DFT results

| Compound | Symmetry | Functional | Cell volume [Å³] | Number of atoms in the cell |
|---|---|---|---|---|
| Sr5InS6 | C2/m | r²SCAN+rVV10 | 638.2 | 24 |